First-principles data

compound	symmetry	functional	remark	result
Ag2BaSe4Si	I-42m	r2SCAN+rVV10	has imaginary modes	maximum imaginary frequency in the phonon spectrum (given as negative) -15 1/cm; high-frequency edge of the phonon DOS 428 1/cm; ωLO,max at Γ 428 1/cm
Al2GeO5	Pnnm	r2SCAN	has imaginary modes	maximum imaginary frequency in the phonon spectrum (given as negative) -26 1/cm; high-frequency edge of the phonon DOS 1006 1/cm
RbGd(NH2)4	C2/c	r2SCAN	has imaginary modes	maximum imaginary frequency in the phonon spectrum (given as negative) -107 1/cm; high-frequency edge of the phonon DOS 3498 1/cm
GeO6Ti2	Ibam	r2SCAN	has imaginary modes	maximum imaginary frequency in the phonon spectrum (given as negative) -45 1/cm; high-frequency edge of the phonon DOS 1034 1/cm; ωLO,max at Γ 1033 1/cm